DFT results

Within r²SCAN, Th$_4$Ir$_4$Pd$_3$Pt (Pmmm) is found to have a unit cell volume of 242.9 Å³ and a number of atoms in the cell of 12. lithium trihydrogen selenite (Li(H$_2$SeO$_3$)(HSeO$_3$)) (Pc) was studied in r²SCAN, where its unit cell volume equals 259.2 Å³ and its number of formula units Z equals 2. Eu$_2$SeF$_2$ (P$\bar{3}$m1) was studied in PBE, where its unit cell volume (Z = 1) equals 108.0 Å³. Within r²SCAN, PtGe$_3$O$_8$ (C2/m) is found to have a unit cell volume (24 atoms) of 233.3 Å³. ZrRhPdAu (Pmmm) was studied in PBEsol, where its unit cell volume equals 63.73 Å³ and its number of formula units Z equals 1. Hf$_2$O$_2$SeS (P2$_1$) was studied in r²SCAN, where its unit cell volume equals 189.6 Å³ and its number of formula units Z equals 2. Within PET-MAD-S 1.6 (machine-learned potential), HgZn$_3$S$_3$Te (R3m) is found to have a unit cell volume (hexagonal axes, 24 atoms) of 551.6 Å³. Within vdW-DF2, BaSiTeO6 (P-6c2) is found to have a unit cell volume of 268.0 Å³ and a number of atoms in the cell of 18.